DFT results

Crystal & Symmetry & Theory & Unit-cell volume [Å³] & Number of formula units Z & Volume per atom [Å³] \\
\hline
Y5O7 & C2/m & r2SCAN & 327.6 & 2 & 13.65 \\